Q: What does HSE06 give for the (O_F + O_F) complex in fluorite CaF2 (remark: the host may rearrange around O_F(+2))?
A: The binding energy (positive if they attract) (Fermi level at the host's own trapped hole's level) is 2.94 eV.

Q: What does r2SCAN+U give for O19Sr8V6 (C2, monoclinic)?
A: The mean electron effective mass is 7.80 m_e.

Q: What does HSE06 give for CrVI4 (P-1)?
A: The sizes of the largest moments within atomic spheres (Cr) is 3.72 μB and the sizes of the largest moments within atomic spheres (V) is 2.69 μB.

Task: estimate the HSE06 + spin-orbit coupling result for the GaAs0.4375P0.375Sb0.1875/Ga0.375Al0.625As heterojunction, coherently strained to (001)-oriented GaAs.
Answer: electron barrier from the first layer into the second 0.085 eV, hole barrier from the first layer into the second 0.482 eV, calculated first layer's gap 1.388 eV and calculated second layer's gap 1.955 eV